Task: estimate the r2SCAN+rVV10 result for C6H4BO2Cl [C2/c, No. 15].
Answer: mean Bader basin volume (C) 10.0 Å³, mean Bader basin volume (H) 6.4 Å³, mean Bader basin volume (B) 2.1 Å³, mean Bader basin volume (O) 16.1 Å³ and mean Bader basin volume (Cl) 32.7 Å³

Task: estimate the r2SCAN result for BaAg2GaAl [Imm2, No. 44].
Answer: mean Bader basin volume (Ba) 26.8 Å³, mean Bader basin volume (Ag) 24.7 Å³, mean Bader basin volume (Ga) 24.6 Å³ and mean Bader basin volume (Al) 17.2 Å³

Q: What does r2SCAN give for Fe2Si3 [P-4c2]?
A: The mean Bader basin volume (Fe) is 11.8 Å³ and the mean Bader basin volume (Si) is 11.6 Å³.

Task: estimate the r2SCAN result for CaYGa6 [Pmm2, No. 25].
Answer: mean Bader basin volume (Ca) 13.9 Å³, mean Bader basin volume (Y) 17.0 Å³ and mean Bader basin volume (Ga) 21.2 Å³

Q: What does r2SCAN give for Ni3InSnS2 [R-3m, No. 166]?
A: The mean Bader basin volume (Ni) is 12.1 Å³, the mean Bader basin volume (In) is 18.4 Å³, the mean Bader basin volume (Sn) is 20.0 Å³ and the mean Bader basin volume (S) is 19.3 Å³.

Q: What does r2SCAN+rVV10 give for Ni2SnTe2 [P6_3/mmc, No. 194]?
A: The mean Bader basin volume (Ni) is 13.3 Å³, the mean Bader basin volume (Sn) is 18.7 Å³ and the mean Bader basin volume (Te) is 29.0 Å³.

Q: What does r2SCAN+rVV10 give for La6GeP4 [Cmcm, No. 63]?
A: The mean Bader basin volume (La) is 25.0 Å³, the mean Bader basin volume (Ge) is 40.9 Å³ and the mean Bader basin volume (P) is 32.5 Å³.

Task: estimate the r2SCAN result for SrIr2Sn2 [I4/mmm].
Answer: mean Bader basin volume (Sr) 18.3 Å³, mean Bader basin volume (Ir) 26.5 Å³ and mean Bader basin volume (Sn) 20.2 Å³

Task: estimate the r2SCAN result for LaNiZn2Ga [P4/mmm, No. 123].
Answer: mean Bader basin volume (La) 24.2 Å³, mean Bader basin volume (Ni) 14.7 Å³, mean Bader basin volume (Zn) 18.3 Å³ and mean Bader basin volume (Ga) 20.4 Å³

Task: estimate the r2SCAN+U result for NiNb2O6 [C2/m, No. 12].
Answer: mean Bader basin volume (Ni) 8.8 Å³, mean Bader basin volume (Nb) 9.0 Å³ and mean Bader basin volume (O) 12.5 Å³

Q: What does r2SCAN give for Ca2PdCuSb2 [P-6m2, No. 187]?
A: The mean Bader basin volume (Ca) is 14.7 Å³, the mean Bader basin volume (Pd) is 25.8 Å³, the mean Bader basin volume (Cu) is 20.1 Å³ and the mean Bader basin volume (Sb) is 35.1 Å³.

Task: estimate the r2SCAN result for Mg3MnNi8 [R3m, No. 160].
Answer: mean Bader basin volume (Mg) 5.5 Å³, mean Bader basin volume (Mn) 13.2 Å³ and mean Bader basin volume (Ni) 15.2 Å³

Q: What does r2SCAN+U give for Na4Al3Cr(P2O7)4 [P1, No. 1]?
A: The mean Bader basin volume (Na) is 8.6 Å³, the mean Bader basin volume (Al) is 3.2 Å³, the mean Bader basin volume (Cr) is 7.6 Å³, the mean Bader basin volume (P) is 2.8 Å³ and the mean Bader basin volume (O) is 14.7 Å³.

Task: estimate the r2SCAN+rVV10 result for CeAcN2I [P21/m].
Answer: mean Bader basin volume (Ce) 20.1 Å³, mean Bader basin volume (Ac) 25.8 Å³, mean Bader basin volume (N) 16.8 Å³ and mean Bader basin volume (I) 49.6 Å³

Task: estimate the r2SCAN+rVV10 result for NaAgPo [P4/nmm, No. 129].
Answer: mean Bader basin volume (Na) 10.2 Å³, mean Bader basin volume (Ag) 22.6 Å³ and mean Bader basin volume (Po) 47.3 Å³

Q: What does r2SCAN+rVV10 give for Rb3TlTe4 [Immm, No. 71]?
A: The mean Bader basin volume (Rb) is 31.6 Å³, the mean Bader basin volume (Tl) is 38.7 Å³ and the mean Bader basin volume (Te) is 54.1 Å³.